According to rev-vdW-DF2, VPdTe₄ in Cm has an E_form of -0.3 eV atom⁻¹.